* ZnIn2CrF6 [I4/mmm]: r2SCAN+U shifted to the HSE06 gap onset of direct absorption at 1 per μm 3.10 eV, calculated onset above band gap 0.50 eV, onset of direct absorption at 10 per μm 4.43 eV, direct absorption at 589 nm 0.00 per μm, efficiency of an ideal solar cell 0.5 μm thick by direct absorption 2.7 %